Simulation summary

At the PBEsol level, MgAgSe2O6 (C2/m) shows a unit-cell volume (Z = 2) of 292.8 Å³.
According to LDA, In4SbAs3 (Pm-3m) has a unit-cell volume of 187.4 Å³, a number of formula units Z of 1 and a volume per atom of 23.42 Å³.
At the MACE-MPA-0 (machine-learned potential) level, ordered CdS0.5Te0.5 (R3m) shows a unit-cell volume (hexagonal axes, 12 atoms) of 375.4 Å³.
According to PET-OMat-S (machine-learned potential), Y4Fe4BC3 (I4mm) has a unit-cell volume (24 atoms) of 365.1 Å³.
At the r2SCAN level, ordered Ba1.5Sr1.25Ca0.25Mg (C2/m) shows a unit-cell volume (32 atoms) of 1585 Å³.
At the PET-OMAD-S (machine-learned potential) level, La4O4SeS (C2/m) shows a unit-cell volume (Z = 2) of 399.1 Å³.
According to TM, A15 Mo3Sn (Pm-3n) has a unit-cell volume (8 atoms) of 131.5 Å³.
At the r2SCAN+rVV10 level, Cs4ScNp3S8 (R-3m) shows a unit-cell volume (hexagonal axes, Z = 3) of 1399 Å³.
At the r2SCAN level, Hf3Pt3In2Sb (Imm2) shows a unit-cell volume (Z = 2) of 385.7 Å³.
At the r2SCAN level, CuP2 (P21/c) shows a unit-cell volume (Z = 4) of 191.7 Å³ and a volume per atom of 15.97 Å³.
According to HSE06, Hf3InN (Pm-3m) has a unit-cell volume of 88.62 Å³, a number of atoms in the cell of 5 and a volume per atom of 17.72 Å³.
At the r2SCAN level, MnRhNiPb (F-43m) shows a unit-cell volume (16 atoms) of 248.2 Å³.